DFT-HSE06 gives BaCrS2 (space group P4/nmm) (+3% biaxial strain in the (001) plane) a total magnetic moment per atom of 1.00 Bohr magnetons per atom.

r2SCAN+U predicts that SrZnMnF$_6$ (space group P312) has a total magnetic moment per atom of 0.56 Bohr magnetons per atom.